Calculated properties

We ran r2SCAN+rVV10 on ZnF2 [Cmce] and found that its in-plane electron effective mass is 0.47 m_0, its electron effective mass mn* (density of states) is 0.50 m_0, its conduction band effective density of states Nc at room temperature is 8.8e+18 cm^-3, its ΔE to next CB is 1.56 eV, its hole mass is 4.5 m_0 and its effective mass of holes within the layers is 3.3 m_0.
When YFe4Ge2 [P42/mnm] is calculated with DFT (r2SCAN), the ρ_calc is 7.14 g/cc.